Simulation summary

Task: estimate the rVV10 result for Sr2CuI6 (C2/m).
Answer: lowest ω_opt(Γ) (< 0 if imaginary) -37.94 1/cm

Task: estimate the HISS result for YLuV2O8 (I-4m2).
Answer: lowest ω_opt(Γ) (< 0 if imaginary) 108.8 1/cm

Task: estimate the revPBE0 result for Pb4HgS5 (R-3m).
Answer: lowest ω_opt(Γ) (< 0 if imaginary) -47.93 1/cm

Task: estimate the DFT-r2SCAN result for MgFeNi2C (P4/mmm) (-0.5% uniaxial strain along [100]) (remark: doubtful).
Answer: lowest ω_opt(Γ) (< 0 if imaginary) 141.8 1/cm

Q: What does DFT-PBEsol give for WIr2Cu (I4/mmm)?
A: The lowest ω_opt(Γ) (< 0 if imaginary) is 133.5 1/cm, the basal-plane resistivity due to electron-phonon scattering at 300 K is 12.76 uOhm cm, the c-axis electron-phonon resistivity at 300 K is 7.291 uOhm cm, the electron-phonon coupling strength λ is 0.278 and the electron mean free path λ (300 K) is 10.29 nm.

Q: What does MACE-MPA-0 (machine-learned potential) give for LiIrSe2 (P-3m1)?
A: The lowest ω_opt(Γ) (< 0 if imaginary) is 136.9 1/cm.

Q: What does EAM (force field) give for Pd2CoAu (P4/mmm)?
A: The lowest ω_opt(Γ) (< 0 if imaginary) is 80.59 1/cm.

Q: What does DFT-HSE06 give for Au3In (I4/mmm)?
A: The lowest ω_opt(Γ) (< 0 if imaginary) is 43.95 1/cm.

Q: What does DFT-HSE06 give for B2 AuMg (Pm-3m) (+0.75% biaxial strain in the (001) plane) (remark: doubtful: the k-mesh, or the interpolation on it, may be too coarse)?
A: The lowest ω_opt(Γ) (< 0 if imaginary) is 193.0 1/cm.

Q: What does DFT-PBEsol give for Pb3SnS4 (C2/m)?
A: The lowest ω_opt(Γ) (< 0 if imaginary) is 49.05 1/cm.

Q: What does DFT-r2SCAN give for Co2FeSn (P4/mmm)?
A: The lowest ω_opt(Γ) (< 0 if imaginary) is 127.2 1/cm.

Q: What does HSE03 give for MnFe2Pt3 (P4/mmm) (remark: not the ground state; doubtful: the result may have an error that comes from the set-up or the analysis)?
A: The lowest ω_opt(Γ) (< 0 if imaginary) is -416.1 1/cm.

Task: estimate the MACE-MPA-0 (machine-learned potential) result for Sb2O2Se (I4/mmm).
Answer: lowest ω_opt(Γ) (< 0 if imaginary) -90.32 1/cm

Q: What does DFT-r2SCAN give for Ba3Ti2S7 (I4/mmm) (under 0.5 GPa)?
A: The lowest ω_opt(Γ) (< 0 if imaginary) is -104.2 1/cm.

Q: What does DFT-r2SCAN give for sodium lanthanum sulfide (R-3m)?
A: The lowest ω_opt(Γ) (< 0 if imaginary) is 110.6 1/cm, the one-third of the trace of the high-frequency dielectric tensor is 4.749, the zero-frequency electronic refractive index (directional average) is 2.179 and the extraordinary minus ordinary refractive index is -0.254.

Task: estimate the MACE-MPA-0 (machine-learned potential) result for SnCdZn2O4 (P3m1).
Answer: lowest ω_opt(Γ) (< 0 if imaginary) 17.48 1/cm

Q: What does MACE-MPA-0 (machine-learned potential) give for Ti3NiPd2Ge3 (Amm2) (+1.5% [100] uniaxial strain)?
A: The lowest ω_opt(Γ) (< 0 if imaginary) is 85.51 1/cm.

Q: What does DFT-PBEsol give for TaCuGaAl (Pmmm)?
A: The lowest ω_opt(Γ) (< 0 if imaginary) is 119.7 1/cm, the electron-phonon coupling strength λ is 0.166 and the electron mean free path λ (300 K) is 21.20 nm.

Q: What does DFT-HSE06 give for Ta5Cu (Cmmm)?
A: The lowest ω_opt(Γ) (< 0 if imaginary) is 78.78 1/cm.

Q: What does DFT-PBEsol give for CaZnLaAg (P4mm)?
A: The lowest ω_opt(Γ) (< 0 if imaginary) is 82.74 1/cm.

Q: What does vdW-DF2 give for Mg2AsCl (P4/mmm)?
A: The lowest ω_opt(Γ) (< 0 if imaginary) is 51.67 1/cm.

Q: What does DFT-PBEsol give for MgAu2SiSe4 (I-42m)?
A: The lowest ω_opt(Γ) (< 0 if imaginary) is -31.60 1/cm.

Q: What does SevenNet-0 (machine-learned potential) give for Mn2Fe2Ni (I4mm) (+1% [001] uniaxial strain)?
A: The lowest ω_opt(Γ) (< 0 if imaginary) is 124.1 1/cm.

Q: What does DFT-PBEsol give for Mg2CdZn2S5 (I-4m2)?
A: The lowest ω_opt(Γ) (< 0 if imaginary) is 45.68 1/cm, the one-third of the trace of the high-frequency dielectric tensor is 5.259, the zero-frequency electronic refractive index (directional average) is 2.293 and the extraordinary minus ordinary refractive index is -0.024.